Compound, Symmetry, Theory, Result
rhombohedral Cd₂TiSnO₆, R3, DFT (PBEsol), volume of the conventional unit cell (hexagonal axes) 370.9 Å³; number of formula units Z 3; volume per atom 12.36 Å³
hexagonal close-packed titanium, -, GFN1-xTB (tight binding), unit cell volume (2 atoms) 36.52 Å³
trigonal SrCaAu₂Al₂, P-3m1, PET-OMat-S (machine-learned potential), unit cell volume 146.1 Å³; number of formula units Z 1
cubic Li₈Te₃O, Pm-3m, PET-MAD-S 1.6 (machine-learned potential), unit cell volume (12 atoms) 222.1 Å³
YLu3Cu4C4, Fmm2, SevenNet-l3i5 (machine-learned potential), cell volume (Z = 4) 743.7 Å³; volume per atom 15.49 Å³
trigonal TiMo₃CN₃, P3m1, DFT-LDA, unit cell volume (8 atoms) 77.14 Å³; volume per atom 9.642 Å³
orthorhombic Co₃NiV₂Si₆, Fmm2, DFT (PBEsol), cell volume (Z = 4) 616.3 Å³; volume per atom 12.84 Å³
Zn2Ga2O5, R3m, PBEsol+U, volume of the conventional unit cell (hexagonal axes) 296.0 Å³; number of formula units Z 3
tetragonal ZrIr₂Si₂, I4/mmm, DFT (PBEsol), unit-cell volume (10 atoms) 153.4 Å³; volume per atom 15.34 Å³
triclinic Sc₃Sn₄B, P-1, DFT (r2SCAN), cell volume V (32 atoms) 683.5 Å³
orthorhombic titanium sesquioxide, Immm, hybrid DFT (HSE06), volume of the unit cell (10 atoms) 110.9 Å³
orthorhombic tantalum mononitride, Cmcm, hybrid DFT (HSE06), unit cell volume (8 atoms) 85.11 Å³; volume per atom 10.64 Å³